First-principles data

r²SCAN+rVV10 run on lithium strontium copper oxide (LiSrCuO3) (Amm2) finished: volume of the unit cell = 151.2 Å³, number of formula units Z = 2, volume per atom = 12.60 Å³
LAK run on zirconium titanium platinum silicide (ZrTiPt2Si2) (P-4m2) finished: unit cell volume (6 atoms) = 109.6 Å³
r²SCAN run on LaBO3 (lanthanum borate) (Cmcm) finished: conventional cell volume (60 atoms) = 757.2 Å³
PET-MAD-S 1.6 (machine-learned potential) run on Br1 H5 Rb2 Sn2 (P4/mmm) finished: volume of the unit cell = 218.4 Å³, number of atoms in the cell = 10, volume per atom = 21.84 Å³
r²SCAN+U run on Ba8 Fe7 Ga1 O28 Si4 (P1) finished: volume of the conventional unit cell (Z = 1) = 757.9 Å³
r²SCAN+U run on sodium vanadium oxide (NaV2O4) (Pmmn) finished: cell volume V = 333.5 Å³, number of atoms in the cell = 28
GGA-PBE run on BiPd (P63/mmc) finished: volume of the conventional unit cell = 94.51 Å³, number of atoms in the cell = 4, volume per atom = 23.63 Å³
PET-OMAD-S (machine-learned potential) run on niobium tantalum carbide (NbTaC2) (R3m) finished: conventional cell volume (hexagonal axes, 12 atoms) = 165.8 Å³, volume per atom = 13.81 Å³
GGA-PBEsol run on intermetallic ScMnRhPt (F-43m) finished: conventional cell volume = 244.5 Å³, number of atoms in the cell = 16
r²SCAN+rVV10 run on K2Ti2O5 (potassium dititanate) (C2/m) finished: volume of the unit cell = 276.1 Å³, number of atoms in the cell = 18
HSE run on B11 Li6 O22 Rb5 (C2) finished: unit cell volume = 1103 Å³, number of atoms in the cell = 88
MS1 run on B1 Ga2 In1 P4 (R3m) finished: cell volume V (hexagonal axes) = 467.1 Å³, number of formula units Z = 3